DFT results

NiRhSn (P4/nmm); DFT-r2SCAN; shortest Ni–Sn bond length 2.56 Å; shortest Rh–Sn bond length 2.60 Å
V7Te12 (C2/m); r²SCAN+rVV10; shortest V–Te bond length 2.70 Å